monoclinic trirutile Ta$_{2}$CrO$_{6}$
functional: r²SCAN+U
shear modulus: 83 GPa
Young's modulus: 213 GPa